According to r²SCAN, V4Cr2Ga (space group R-3m) has a formation enthalpy of -0.03 eV atom⁻¹. According to r²SCAN, Ir2Cu3 (space group R-3m, no. 166) has an average volume per atom of 12.9 Å3/atom. At the r²SCAN + SOC level, Ce2MgN2Se2 (space group C2/m, no. 12) shows a valence-band spin splitting of 0.00 meV, a VB spin-splitting coefficient α of 0.00 eV Å, a conduction-band spin splitting of 0.00 meV and a conduction-band spin-splitting coefficient α of 0.00 eV Å. At the r²SCAN+U level, CoAs2O4 (space group P42/m, no. 84) (calculated at 300 K) shows a percentage ratio of third-order to harmonic forces under classical thermal sampling of 16, a percent 4-phonon contribution to τ⁻¹ of heat-carrying phonons of 12 and a coherence contribution to lattice thermal conductivity in percent of 8. According to HSE, SrP (space group P-62m) has a formation enthalpy of -1.17 eV atom⁻¹. At the r²SCAN + SOC level, CrP2S6 (space group R3, no. 146) shows a magnetocrystalline anisotropy energy of -0.0025 meV per magnetic atom and a spin magnetization μ₀M of 0.13 T. At the GGA-PBEsol level, Mg2CuGaSe4 (space group I-42m, no. 121) ([110] axis strained by +2.4%, remaining dimensions unchanged) (remark: without LO-TO splitting) shows a highest-frequency Γ mode without LO–TO splitting of 290 cm-1. According to r²SCAN, weberite-type Ag2MgGaF7 has an average volume per atom of 12.9 Å3/atom. According to HSE, Al substituting for Zn in Mg2ZnO3 (space group Cmc21, no. 36) has an ε(+/0) − Ev of 4.19 eV and an Ec − ε(+/0) of 0.11 eV. At the AM05 level, CaSiAs2 (space group I-42d) shows an average volume per atom of 23.6 Å3/atom. At the r²SCAN+rVV10 level, HgCd3Te4 (space group P-43m, no. 215) shows a direction-averaged coefficient of linear thermal expansion (CLTE) at 300 K of 4.2 ppm/°C, a linear thermal expansivity α averaged over the range 300–1000 K of 4.4 ppm/°C, a mean linear CTE at 300 K (full QHA) of 4.4 ppm/°C, a thermodynamic Gruneisen parameter (300 K) of 0.46, a (∂P/∂T)_V at 300 K of 0.54 MPa/K and a zero-point volume expansion of 0.26 % of volume. At the r²SCAN+rVV10 shifted to the HSE06 gap level, K2SiAs2 (space group Ibam, no. 72) shows a n (E ∥ a, λ = 589 nm) of 2.51, a nb(589 nm) of 2.65 and a refractive index nc at 589 nm of 3.17. According to r²SCAN, MgZrPdAu (space group F-43m) has a second-order elastic constant C11 of 162 GPa, a second-order elastic constant C12 of 114 GPa and a second-order elastic constant C44 of 37.4 GPa. At the r²SCAN level, ScCu6Al (space group Pm-3, no. 200) shows a Sc 3d partial density of states at the Fermi level per eV per Sc atom of 0.31, a Cu 3d partial density of states at the Fermi level per eV per Cu atom of 0.042 and an Al 3p partial density of states at the Fermi level per eV per Al atom of 0.21. At the r²SCAN level, NbNi6Ga (space group P-6m2) shows a mean atoms-in-molecules (AIM) basin volume for Nb of 12.2 Å3, a mean atoms-in-molecules (AIM) basin volume for Ni of 11.5 Å3 and a mean atoms-in-molecules (AIM) basin volume for Ga of 11.2 Å3. At the r²SCAN level, BiMg2GaO6 (space group R3) shows a shear modulus G of 85.8 GPa, an E-modulus of 219 GPa, a Poisson coefficient of 0.28, a crystallographic density Dx of 6.43 g cm⁻³, a bulk modulus B of 163 GPa and an AU of 0.16. At the r²SCAN level, YMg5Pd2 (space group Immm, no. 71) (remark: metallic, and in good metals electrons carry most of the heat) shows a Pugh's ratio B/G of 2.64, a longitudinal wave velocity of 4.72 km s⁻¹, a speed of sound (transverse waves) of 2.37 km s⁻¹, a mean acoustic wave velocity of 2.65 km s⁻¹, a TD of 286 K and an amorphous limit of the lattice thermal conductivity of 0.69 W/(m K). According to r²SCAN, Zr3CN2 (space group Immm, no. 71) (remark: without LO-TO splitting) has a highest-frequency Γ mode without LO–TO splitting of 574 cm-1. At the r²SCAN level, FeRhSb4 (space group P-1, no. 2) shows a crystallographic density Dx of 8.24 g cm⁻³, a decomposition energy (negative if stable) of 90 meV atom⁻¹, a cohesive energy of 3.59 eV atom⁻¹ and a N(EF) of 0.45 per eV per atom. At the r²SCAN level, CaAg2Au4Ga (space group R-3m, no. 166) shows a plasma energy ħω_p of 5.77 eV, a root mean square (RMS) electron velocity on the Fermi surface of 9.63 ×10⁵ m/s, a ρ·λ of 14.8 ×10⁻¹⁶ Ω m², a plasma frequency along the direction where it is lowest of 4.63 eV, a ħω_p (max) of 6.26 eV and a figure of merit ρλ along the optimal transport axis of 13.0 ×10⁻¹⁶ Ω m². According to r²SCAN + SOC, CrPt2Au (space group P4/mmm, no. 123) has a Pt orbital moment for magnetization along the c axis of 0.057 μ_B, an Au orbital moment for magnetization along the c axis of 0.005 μ_B, an orbital moment of Cr for a-axis magnetisation of 0.110 μ_B, an orbital moment of Pt for a-axis magnetisation of 0.076 μ_B and an orbital moment of Au for a-axis magnetisation of 0.003 μ_B. At the r²SCAN level, Hf3InP (space group Cmcm, no. 63) shows a ⟨q_Bader⟩(Hf) of 1.19 e, a ⟨q_Bader⟩(In) of -1.44 e and a ⟨q_Bader⟩(P) of -2.13 e. According to r²SCAN, Ti2CN (space group Imma, no. 74) has a ⟨ε2^inter⟩ (λ = 800–2500 nm) of 8.9, a mean absorption cross section per unit volume of a small sphere in water at wavelengths from 700 to 1350 nm of 13.2 μm² per μm³ and a mean absorption cross section per unit volume of a small sphere in water at wavelengths from 400 to 700 nm of 14.1 μm² per μm³. At the r²SCAN level, ScBiSe3 (space group P21/m, no. 11) (remark: without LO-TO splitting) shows a highest-frequency Γ mode without LO–TO splitting of 273 cm-1. At the r²SCAN level, LaOsSi (space group P4/nmm, no. 129) shows a DOS at EF with SOC of 0.78 per eV per atom and an atomization energy per atom with SOC of 6.12 eV atom⁻¹. According to r²SCAN, BaSrAg (space group I4mm) has a bare intraband plasma frequency ħω_p of 3.31 eV, a lowest principal unscreened plasma frequency of 2.98 eV, a lowest bulk plasmon energy of 5.77 eV, a −ε′/ε″ (633 nm) of 0.87, an absorptance averaged over the solar spectrum in the opaque limit of 44 % and a daylight transmittance of a 10 nm film of 53 %. According to r²SCAN+rVV10 and r²SCAN, β-indium(III) iodate has a Fröhlich coupling constant α for electrons of 3.11, an electron polaron stabilization energy of 140 meV, an e⁻ polaron eff. mass of 1.9 m₀ and an average ħω_LO of 43 meV. According to r²SCAN, NaTl(BH4)2 (space group R-3m, no. 166) has an average volume per atom of 10.8 Å3/atom. At the r²SCAN level, Mg2InCr3S8 (space group R-3m, no. 166) (calculated at 300 K) shows a median mean free path of heat-carrying phonons of 130 nm, a median vg of heat-carrying phonons of 3.0 km s⁻¹ and a median phonon scattering time for heat-carrying modes of 43 ps. At the r²SCAN+U level, MnAl2AsO8 (space group Cmmm, no. 65) (calculated at 600 K) shows a cutoff frequency for 50% of the phonon heat transport of 124 cm-1 and a cutoff frequency for 90% of the phonon heat transport of 331 cm-1. According to GGA-PBEsol, YRhTe (space group F-43m, no. 216) has an average volume per atom of 22.3 Å3/atom. At the r²SCAN level, Zn2PtO4 (space group Imma, no. 74) shows a formation enthalpy of -1.22 eV atom⁻¹.